| Compound | Space group | Functional | Remark | Result |
|---|---|---|---|---|
| Cu7Al | P2/m | DFT (PBE) | - | cell volume 98.63 Å³; number of atoms in the cell 8 |
| Cs2PbGeI6 | R-3 | r2SCAN+rVV10 | - | volume of the conventional unit cell (hexagonal axes) 1330 Å³; number of formula units Z 3; volume per atom 44.35 Å³ |
| In₂SbTe | P4/mmm, #123 | DFT (PBEsol) | - | unit cell volume (Z = 1) 113.0 Å³; volume per atom 28.25 Å³ |
| beta-cristobalite silica | I-42d, #122 | WC | - | cell volume V (Z = 4) 165.7 Å³; volume per atom 13.81 Å³ |
| AgI₂Na | I-42d, #122 | r2SCAN+rVV10 | - | unit cell volume (Z = 4) 549.1 Å³ |
| BiCd₃Sb | Cmme, #67 | PET-OMAD-S (machine-learned potential) | - | unit cell volume (20 atoms) 623.5 Å³ |
| S₅SnSr₄ | I4/m, #87 | r2SCAN+rVV10 | - | cell volume V 534.8 Å³; number of atoms in the cell 20 |
| BaSrAg4Si2S8 | P222 | r2SCAN+rVV10 | - | unit cell volume 353.4 Å³; number of atoms in the cell 16 |
| BCo₂FO₃ | R-3c, #167 | B3LYP | not the ground state | unit cell volume (hexagonal axes, Z = 6) 694.9 Å³ |
| Al | Fm-3m | DFT (PBEsol) | - | cell volume V 64.93 Å³; number of atoms in the cell 4; volume per atom 16.23 Å³ |
| FeGe₂Mn | P6/mmm, #191 | PET-OMat-S (machine-learned potential) | - | unit cell volume (Z = 3) 177.0 Å³ |
| CaFe₂Si₂ | Fmmm, #69 | r2SCAN meta-GGA | doubtful | unit cell volume 312.3 Å³; number of formula units Z 4 |
| PdPtSi | F-43m, #216 | DFT (PBEsol) | - | unit cell volume (Z = 4) 181.8 Å³; volume per atom 15.15 Å³ |
| Cs₂FeTe₂ | Ibam, #72 | r2SCAN+rVV10 | - | volume of the unit cell (Z = 4) 826.2 Å³ |
| Cu₁₇Ga₉In₉O₃₆Rh | P3m1, #156 | r2SCANh | - | unit cell volume 877.7 Å³; number of atoms in the cell 72; volume per atom 12.19 Å³ |
| LaPd₃Se₄ | Pm-3n, #223 | r2SCAN meta-GGA | - | cell volume V 354.7 Å³; number of formula units Z 2; volume per atom 22.17 Å³ |
| As₄Ga₄InN | R3m, #160 | r2SCAN+D3(BJ) | - | volume of the conventional unit cell (hexagonal axes, Z = 3) 627.3 Å³; volume per atom 20.91 Å³ |
| CsCl-type InPd | - | rVV10 | - | unit-cell volume (Z = 1) 37.14 Å³ |
| PtAgCuAl | Pmmm | DFT (PBEsol) | - | volume of the conventional unit cell (Z = 1) 56.73 Å³; volume per atom 14.18 Å³ |
| Hg₃STe₂ | Cmc2₁, #36 | DFT (PBEsol) | - | unit cell volume (24 atoms) 747.2 Å³; volume per atom 31.13 Å³ |
| Cu2Ag3 | Immm | DFT (PBEsol) | - | unit cell volume 146.0 Å³; number of atoms in the cell 10 |
| BaSrCaTeO6 | Cm | SevenNet-0 (machine-learned potential) | - | unit cell volume (20 atoms) 299.1 Å³ |
| AsGa₂Ge₂Te | R3m, #160 | r2SCAN+rVV10 | - | unit cell volume (hexagonal axes, 36 atoms) 902.9 Å³; volume per atom 25.08 Å³ |
| CsK₂O₄Rh | I-42m, #121 | r2SCAN meta-GGA | - | unit cell volume (Z = 2) 333.6 Å³; volume per atom 20.85 Å³ |
| Na2Ca2PAs | P4mm | r2SCAN meta-GGA | - | cell volume 174.9 Å³; number of formula units Z 1 |
| AlAu₆La₂ | P-3m1, #164 | DFT (PBEsol) | - | volume of the unit cell 188.5 Å³; number of atoms in the cell 9 |
| Ca₂RuZn₃ | R-3m, #166 | rVV10 | - | unit cell volume (hexagonal axes) 346.8 Å³; number of atoms in the cell 18 |
| Heusler AgAuZn₂ | - | DFT (PBEsol) | - | unit-cell volume 243.3 Å³; number of atoms in the cell 16 |
| CsAgF3 perovskite | I4/mcm | MACE-MPA-0 (machine-learned potential) | - | volume of the unit cell (20 atoms) 371.6 Å³ |
| AlCoGaO₄ | P4₁, #76 | r2SCAN+U | - | unit cell volume (28 atoms) 274.4 Å³ |
| Ba₃PtTe₂ | Fddd, #70 | r2SCAN meta-GGA | - | cell volume 3851 Å³; number of formula units Z 16 |
| BeGeN₂ | P-6m2, #187 | DFT-LDA | - | unit cell volume (Z = 1) 41.12 Å³ |